crystal, space group, functional, result
Au1 La1 Mg2 Sn1, I4mm, DFT (r2SCAN), TCR at 300 K 0.35 % per K; electrical resistivity at 77 K 5.9 μΩ-cm; 8 nm wire resistivity at 300 K along the best of three axes 36 μΩ-cm; current-weighted average electron MFP ⟨ℓ⟩ at 300 K 8.3 nm; Drude lifetime τD at T = 300 K 14 fs; electronic thermal conductivity κe at 300 K estimated using the Wiedemann-Franz law 25 W m⁻¹ K⁻¹
I41md NbP(001) on I4/mcm Ir3Si(001), -, r2SCAN+rVV10, minimum atom–atom distance between film and substrate 2.60 Å